DFT results

Cs₂BaCaCl₆ (cesium barium calcium chloride) in No. 225; HSE06; unit-cell volume 1491 Å³; number of atoms in the cell 40; volume per atom 37.27 Å³